Computed values

compound	space group	method	calculated energy gap [eV]
Cd2AsI	No. 122	HSE06 hybrid DFT	1.46
TlGaAl3O8	No. 8	DFT-LDA	0.00